Simulation summary

[a photodiode's simulation (drift-diffusion from r2SCAN and HSE06, with an input set by hand)] HgIn₂O₄ (Fd3̄m, No. 227), wavelength: 610, thickness: 2000, diameter: 50, bias: 3, gap: HSE06, bands: semilocal, hole mobility: 20 (remark: with an input set by hand): photodiode bandwidth = 9.06 GHz, quantum efficiency at 610 nm = 100 %, bandwidth-efficiency product = 9.06 GHz, saturation current density = 613.8 A/cm²
[a photodiode's simulation (drift-diffusion, with HSE06's gap and AMSET on r2SCAN's bands)] Sb2TeO8 (P21/c), wavelength: 266, thickness: 1200, diameter: 40, bias: 3, gap: HSE06, bands: semilocal: photodiode bandwidth = 13.32 GHz, quantum efficiency at 266 nm = 100 %, bandwidth-efficiency product = 13.32 GHz, saturation current density = 1394.7 A/cm²